With DFT-HSE06, we obtain for rhombohedral ordered Ga0.5Al0.5Bi (space group R3m, #160) a calculated band gap with SOC of 0.00 eV.

Calculations on orthorhombic Co5GaC2 (space group Immm, #71) with PBEsol+DMFT (remark: not the ground state) yield a largest paramagnetic-state d-shell local moment at long times of 0.460 Bohr magnetons, a max. d-shell μ_inst of 1.518 Bohr magnetons and a ratio of the quasiparticle effective mass to the band mass of 1.542.

With MS1, we obtain for Ca5Bi2O2 (space group P4/mmm) a conduction-band effective mass of 0.19 mₑ.

With r2SCAN+rVV10, we obtain for amorphous Ge33Sb20Se47 (remark: a learned potential made the glass; this method failed its lab check; its conductivities tend to be low) an Allen-Feldman thermal conductivity at 600 K of 0.180 W/(m K).

Calculations on holes in Ta2NiSe7 (space group C2/m) with HSE06 with spin–orbit coupling yield a largest ratio of power factor to scattering time at room temperature of 3.3 ×10¹⁰ W/(m K² s), a largest ratio of power factor to scattering time at 600 K of 6.4 ×10¹⁰ W/(m K² s) and a largest ratio of power factor to scattering time at 900 K of 8.6 ×10¹⁰ W/(m K² s).

With HISS, we obtain for trigonal NaIrS2 (space group P-3m1, #164) a frequency of the lowest Γ-point optical mode (negative values denote imaginary frequencies) of 120.6 cm^-1.

With DFT-r2SCAN, we obtain for Ag5Au2 (space group C2/m) an a of 5.041 angstrom, a unit-cell parameter b of 2.916 angstrom, a unit-cell edge length c of 16.63 angstrom, a density of 12.74 g/cm³, an average distance from each atom to its closest neighbor of 2.885 angstrom and a β (conventional cell) of 95.62 deg.

With r2SCAN shifted to the HSE06 gap, we obtain for triclinic Pb4Zr2Ta2O13 (space group P1, #1) an energy at which direct absorption first reaches 1 per micrometre of 3.58 eV, a calculated E_onset − Eg of 0.74 eV, an energy at which direct absorption first reaches 10 per micrometre of 4.15 eV, a coefficient of direct absorption for 589 nm light of 0.00 per μm and an ideal solar cell efficiency η (thickness L = 0.5 μm, direct absorption) of 0.8 %.